Calculations on tetragonal gold nickel arsenide (Au₅NiAs) (space group #123) with PBEsol+DMFT yield an electronic specific heat coefficient C_el/T of 15.365 mJ/(mol K²). Calculations on the (110) surface plane of tetragonal yttrium niobium nitride (Y₄NbN₅) (space group #79) (5.3 Å thick) with PBEsol+DMFT yield an electronic specific heat coefficient C_el/T of 8.87 mJ/(mol K²). Calculations on NbPt2Se3Te3 (space group Cm) with PBEsol+DMFT yield an electronic specific heat coefficient C_el/T of 16.308 mJ/(mol K²). With PBEsol+DMFT, we obtain for cubic zirconium ruthenium cobalt germanide (ZrRuCoGe) (space group #216) an electronic specific heat coefficient C_el/T of 23.528 mJ/(mol K²).